DFT results

compound  space group  method  result
vanadium cobalt iridium hydride (VCo$_{2}$IrH)  P4$_{2}$/mmc  r2SCAN  cell volume V (Z = 2) 100.8 Å³
Mo6SiGe  Pm-3  PET-OMAD-S (machine-learned potential)  cell volume V 116.4 Å³; number of atoms in the cell 8; volume per atom 14.55 Å³
Ca-Pt compound Ca$_{4}$Pt  Pm-3m  r2SCAN  cell volume V 181.3 Å³; number of formula units Z 1; volume per atom 36.26 Å³
indium tin sulfide (In$_{2}$Sn$_{3}$S$_{7}$)  P2$_{1}$/m  r2SCAN  cell volume V (Z = 2) 557.0 Å³
hafnium zirconium nitride (HfZr$_{2}$N$_{3}$)  Immm  SevenNet-l3i5 (machine-learned potential)  cell volume V 144.7 Å³; number of atoms in the cell 12
Sc-Ag-Zn compound Sc$_{4}$Ag$_{3}$Zn$_{2}$  C2/m  r2SCAN  cell volume V 340.7 Å³; number of atoms in the cell 18
TaZrSi2  Pmc21  PBE  cell volume V (Z = 2) 131.7 Å³
Sr5S4Se  C2/m  PBEsol  cell volume V 546.3 Å³; number of formula units Z 2
GeTe  Cmc2$_{1}$  r2SCAN+D4  cell volume V (Z = 4) 272.6 Å³
Mg$_{5}$Se$_{2}$Te$_{3}$  R3m  Hartree-Fock  cell volume V (hexagonal axes) 967.5 Å³; number of formula units Z 3
calcium magnesium hydride (Ca$_{2}$MgH$_{6}$)  P-3m1  LDA  cell volume V (Z = 1) 87.33 Å³
rubidium scandium chloride (RbScCl$_{3}$)  Pnma  r2SCAN  cell volume V 541.4 Å³; number of atoms in the cell 20
Y$_{3}$Sb$_{2}$Se  P-3m1  PBEsol  cell volume V 160.5 Å³; number of formula units Z 1
KPdFeF5  Imma  PBE+U  cell volume V 513.0 Å³; number of atoms in the cell 32; volume per atom 16.03 Å³
RbTbZn2S4  P-3m1  r2SCAN+rVV10  cell volume V (Z = 1) 185.9 Å³
rubidium strontium chloride (RbSrCl₃)  Pm-3m, No. 221  r2SCAN+rVV10  cell volume V (5 atoms) 176.1 Å³
cadmium mercury sulfide (CdHgS$_{2}$)  Pna2$_{1}$  Stillinger-Weber (force field)  cell volume V 399.7 Å³; number of formula units Z 4
TaNSe  C2/m  r2SCAN+D3(BJ)-ATM  cell volume V 477.8 Å³; number of formula units Z 8
magnesium nickel rhodium phosphide (MgNi$_{3}$Rh$_{3}$P$_{4}$)  P-6m2  r2SCAN  cell volume V (Z = 1) 140.4 Å³
YH$_{2}$Cl  P6/mmm  PET-MAD-S 1.6 (machine-learned potential)  cell volume V 67.44 Å³; number of formula units Z 1
LuOCl  P4/nmm  r2SCAN+rVV10  cell volume V (6 atoms) 95.28 Å³
W-Ir-Cu-Al compound WIrCuAl$_{3}$  P2/m  r2SCAN  cell volume V (Z = 1) 103.2 Å³
silver iron bromide (Ag$_{2}$FeBr$_{4}$)  Cmmm  r2SCAN-L  cell volume V 375.3 Å³; number of atoms in the cell 14; volume per atom 26.80 Å³
BeInAlSe$_{2}$S$_{2}$  C2  PBEsol  cell volume V 308.1 Å³; number of atoms in the cell 14; volume per atom 22.01 Å³
monoclinic CuMnO$_{2}$  -  r2SCAN+rVV10  cell volume V 90.32 Å³; number of formula units Z 2
Na$_{5}$AsO$_{4}$Te  P4/nmm  MACE-MPA-0+D3(BJ) (machine-learned potential)  cell volume V (Z = 2) 434.2 Å³
Nb-Mo compound NbMo$_{4}$  R-3m  PET-OMAD-S (machine-learned potential)  cell volume V (hexagonal axes, Z = 3) 242.8 Å³; volume per atom 16.19 Å³
K$_{3}$Nb$_{2}$AsSe$_{11}$  Cc  vdW-DF3-opt2  cell volume V 1848 Å³; number of formula units Z 4; volume per atom 27.17 Å³
Mg$_{16}$Sn$_{16}$As$_{15}$P$_{16}$N  C2  HSEsol  cell volume V 3215 Å³; number of formula units Z 2
Mn-Ni compound MnNi$_{2}$  I4$_{1}$/amd  PET-OMat-S (machine-learned potential)  cell volume V (Z = 8) 277.3 Å³
iron nickel titanium oxide (FeNiTi$_{2}$O$_{6}$)  R3  PBE+U  cell volume V (hexagonal axes, 30 atoms) 318.9 Å³
YSb$_{3}$Se$_{6}$  R3m  r2SCAN  cell volume V (hexagonal axes, 30 atoms) 853.8 Å³